Calculated properties

rVV10 predicts that 4H-SnS2 (P63mc) has a cell volume V of 141.9 Å³ and a number of atoms in the cell of 6.

rev-vdW-DF2 gives Cs2CdF2Cl2 (P4/mmm) a cell volume V (7 atoms) of 196.5 Å³ and a volume per atom of 28.07 Å³.

r2SCAN+D4 predicts that P4O6 (P21/m) has a volume of the conventional unit cell (Z = 2) of 301.8 Å³.

MACE-MPA-0 (machine-learned potential) predicts that indium aluminum gallium oxide (In3Al2GaO9) (P-3m1) has a volume of the conventional unit cell (Z = 1) of 165.1 Å³.

r2SCAN+rVV10 predicts that Pt2Te3Se (C2/m) has a unit-cell volume (24 atoms) of 573.8 Å³.

TM predicts that barium scandium tin oxide (Ba2ScSnO6) (Fm-3m) has a unit cell volume (40 atoms) of 579.5 Å³.

SevenNet-l3i5 (machine-learned potential) gives SrB12Si (P4/mmm) a conventional cell volume (Z = 1) of 144.7 Å³.

r2SCAN meta-GGA predicts that indium aluminum oxide (In5AlO4) (R-3m) has a unit cell volume (hexagonal axes) of 989.4 Å³ and a number of formula units Z of 6.

vdW-DF2 gives hcp Dy (P63/mmc) a conventional cell volume of 66.34 Å³, a number of atoms in the cell of 2 and a volume per atom of 33.17 Å³.

MACE-MPA-0 (machine-learned potential) predicts that tin bismuth telluride (SnBi2Te4) (I-4m2) has a unit cell volume of 499.8 Å³ and a number of atoms in the cell of 14.

DFT-LDA predicts that strontium manganese antimonide (SrMn2Sb2) (P-3m1) (remark: not the ground state; doubtful) has a unit cell volume of 114.4 Å³ and a number of atoms in the cell of 5.

revTPSS gives rutile HfO2 a unit cell volume of 75.24 Å³, a number of atoms in the cell of 6 and a volume per atom of 12.54 Å³.

CHGNet 0.3.0 (machine-learned potential) predicts that rubidium nickel bismuth fluoride (RbNiBiF6) (P3) has a unit cell volume of 171.1 Å³ and a number of formula units Z of 1.

r2SCAN+rVV10 predicts that AlGe2As (P2221) has a conventional cell volume (8 atoms) of 184.4 Å³ and a volume per atom of 23.05 Å³.

HSE06 hybrid DFT gives KBi5Nb4O18 (Cm) a cell volume V of 791.8 Å³ and a number of formula units Z of 2.

MACE-MPA-0 (machine-learned potential) gives ordered BaSbAs1.5P0.5 (P1) a volume of the conventional unit cell (8 atoms) of 242.5 Å³ and a volume per atom of 30.32 Å³.